Simulation summary

| Crystal | Space group | Method | Result |
|---|---|---|---|
| MnFe$_2$Pd$_4$Pt$_5$ | Pmm2, #25 | DFT-PBEsol | cell volume V 171.0 Å³; number of formula units Z 1; volume per atom 14.25 Å³ |
| TlInBi$_2$ | P4/mmm, #123 | PET-OMAD-S (machine-learned potential) | volume of the unit cell 116.3 Å³; number of formula units Z 1 |
| Rb$_2$KNb$_3$O$_9$ | P3m1, #156 | hybrid DFT (HSE06) | volume of the conventional unit cell (Z = 1) 201.7 Å³ |
| Ba2Ga2AlSi | P-4m2 | hybrid DFT (HSE06) | conventional cell volume 168.2 Å³; number of formula units Z 1 |
| AuIn$_5$Se$_4$S$_4$ | Cmm2, #35 | r2SCAN+rVV10 | conventional cell volume (28 atoms) 741.2 Å³ |
| PmScSiO$_5$ | P2$_1$2$_1$2$_1$, #19 | DFT (r2SCAN) | volume of the unit cell (Z = 4) 392.6 Å³ |
| Lu$_2$Sc$_2$HfN$_4$ | Cm, #8 | DFT (r2SCAN) | cell volume V (18 atoms) 246.7 Å³ |
| Sc$_8$As$_2$Se$_5$S | Immm, #71 | PET-OMAD-S (machine-learned potential) | unit cell volume 619.8 Å³; number of atoms in the cell 32; volume per atom 19.37 Å³ |
| ordered Sn$_{0.6}$Si$_{0.3}$Ge$_{0.1}$ | Cm, #8 | GFN1-xTB (tight binding) | conventional cell volume (20 atoms) 560.4 Å³ |
| titanium orthosilicate | R$\bar{3}$m, #166 | DFT-PBE | unit-cell volume (hexagonal axes) 740.9 Å³; number of formula units Z 6 |
| NaOH·4H2O | P212121 | r2SCAN+rVV10 | unit-cell volume 481.2 Å³; number of formula units Z 4; volume per atom 8.020 Å³ |
| AlGe$_2$TaO$_8$ | I$\bar{4}$m2, #119 | DFT (LDA) | conventional cell volume 246.9 Å³; number of formula units Z 2; volume per atom 10.29 Å³ |
| Co$_2$V$_3$O$_{10}$ | C2/m, #12 | DFT (r2SCAN) | volume of the unit cell (Z = 2) 272.1 Å³; volume per atom 9.070 Å³ |
| NiPtCl$_6$ | R$\bar{3}$, #148 | BLYP | conventional cell volume (hexagonal axes) 539.8 Å³; number of formula units Z 3 |
| HfSSe | P2/m, #10 | PET-OMat-S+D3(BJ) (machine-learned potential) | conventional cell volume (Z = 2) 138.0 Å³; volume per atom 23.01 Å³ |
| NaAgAs$_2$S$_4$ | C2, #5 | DFT (r2SCAN) | unit cell volume (Z = 2) 343.2 Å³; volume per atom 21.45 Å³ |